At the DFT-r2SCAN level, Cu5Mg (P6/mmm) shows a density of 6.977 g/cm³, a mean distance to the nearest neighbour of 2.487 Å, a lattice constant a of 4.817 Å, a lattice constant c of 4.051 Å and a mean distance from the Mg site to its 6 nearest neighbours of 2.781 Å.

According to HSE06+SOC, electrons in CaBi2F12 (P-1) has a Seebeck coefficient at 900 K (doping 1e+18 per cm³) of -649 μV/K, a Seebeck coefficient at 900 K (doping 1e+19 per cm³) of -451 μV/K, a Seebeck coefficient at 900 K (doping 1e+20 per cm³) of -256 μV/K and a Seebeck coefficient at 900 K (doping 1e+21 per cm³) of -83 μV/K.

At the DFT-r2SCAN level, FeLa2BaS5(101) surface (I4/mcm) (a half-occupied layer of S termination above La, from the bulk band edges) shows a surface ionization energy of 4.53 eV.

According to DFT-r2SCAN, Au2Pd2Sr3Ge4 (Immm) has an elastic constant (C44) of 30.5 GPa, an elastic constant (C55) of 30.0 GPa and an elastic constant (C66) of 23.7 GPa.

At the DFT-r2SCAN level, AlZr3N5 (P-6m2) shows a density of 5.17 g/cm³, an energy above competing phases of 299 meV/atom and a cohesive energy of 6.42 eV/atom.

According to r2SCAN+SOC, valence-band holes in ordered Mg0.5Hg0.5SnAs2 (I-4) (remark: The undoped crystal's own electrons and holes change the coefficient by 10 μV/K or more up to 10¹⁸ per cm³ at 300 K, up to 10¹⁹ at 600 K and up to 10²⁰ at 900 K, and the second set's often at heavier doping and lower temperature too. Those values, of which some even have their sign reversed, hang on the gap, and on giving electrons and holes the same relaxation time. r2SCAN usually makes a gap too narrow. HSE06 gives these bands a gap of 0.41 eV) has a Seebeck coefficient at 600 K (doping 1e+18 per cm³) of -60 μV/K, a Seebeck coefficient at 600 K (doping 1e+19 per cm³) of 255 μV/K, a Seebeck coefficient at 600 K (doping 1e+20 per cm³) of 204 μV/K and a Seebeck coefficient at 600 K (doping 1e+21 per cm³) of 86 μV/K.

According to DFT-PBEsol, Ga3BP3Sb (Amm2) (remark: doubtful) has a static dielectric constant of 13.5.

At the DFT-r2SCAN level, Zr2ScP3 (Pnma) shows a reflectance (450 nm) of 37 %, a reflectance (550 nm) of 35 %, a reflectance (633 nm) of 32 % and a reflectance (650 nm) of 32 %.